DFT results

## SnSi4Ge5 (space group R3m), (0001) in-plane biaxial strain of -2.25%, no out-of-plane cell relaxation
PBE results
mean density of states in a window of roughly ±0.2 eV centred on EF: 0.082 states/eV per atom

## Al2Ba3Si3 (space group P-62m)
r2SCAN results
atomic volume: 30.6 A^3/atom

## C15 Ru2Th
r2SCAN results
computed E_gap: 0.00 eV
experiment: band gap = 0 eV (a metal, no gap)

## PtSrSi (space group P63/mmc)
r2SCAN results
E_f: -0.97 eV/atom